Calculated properties

According to r²SCAN+rVV10, triclinic C30H30N2O16Y2 (#2) has an electron effective mass at 14° from [11−1] of 34 m₀. According to a hydrogen-like model (on r²SCAN's band mass), a Li interstitial defect (Li_i) in tetragonal ZnGa2SiAs4 (#121) (remark: a hydrogen-like estimate) has an EC − ED (DD-RSH-CAM) of 0.01 eV and a DD-RSH-CAM depth of the defect's deepest level from the nearer band edge of 0.01 eV. According to DFT (r2SCAN), cubic SrPt3O4 (#223) has a Sr 4d contribution to N(EF) in states per eV per Sr atom of 0.008, a Pt 5d contribution to N(EF) in states per eV per Pt atom of 0.28 and an O 2p contribution to N(EF) in states per eV per O atom of 0.035. At the DFT (r2SCAN) level, monoclinic Y2Cu7Al3 (#10) shows an imaginary dielectric function ε2 (interband only) at 0.5 eV of 114, an imaginary dielectric function ε2 (interband only) at 0.75 eV of 51, an imaginary dielectric function ε2 (interband only) at 1 eV of 25, an imaginary dielectric function ε2 (interband only) at 1.25 eV of 18, an imaginary dielectric function ε2 (interband only) at 1.5 eV of 14 and an imaginary dielectric function ε2 (interband only) at 2 eV of 7.9. According to DFT (r2SCAN), hexagonal ZrNbAlC (#186) has an absorption cross section per unit volume of a small sphere in water from 400 to 700 nm of 13 μm²/μm³ and an absorption cross section per unit volume of a small sphere in water from 700 to 1350 nm of 5.4 μm²/μm³. At the DFT (r2SCAN) level, Hf2InC MAX phase (#194) shows a resistivity ρ at 300 K of 12.5 uOhm cm. Experimentally, it has a resistivity of 55 μΩ cm (211 MAX phase, 300 K). At the r²SCAN+rVV10 level, a monoclinic PdSe2O5(310) slab (#15) (terminated by Se (out of SeO2), with 2 O, O, 2 O (out of SeO2) and Pd2Se2 beneath) shows an outward shift δz of outer Se atoms with respect to mid-slab of -0.05 Å. At the DFT (r2SCAN) level, monoclinic Ag3RuBr2F6 (#12) shows an electron effective mass for density of states calculations of 17 m₀, a 300 K effective density of conduction-band states NC of 1.8e+21 cm⁻³, an energy distance to the next-lowest conduction band with the same spin orientation of 0.00 eV, an effective mass (holes) of 1.2 m₀, a density of states effective mass of holes of 1.2 m₀ and a NV (300 K) of 3.4e+19 cm⁻³.